Computed values

NiAs-type VP (P63/mmc)
functional: time-dependent r²SCAN
main peak of electron energy loss by TDDFT: 21.9 eV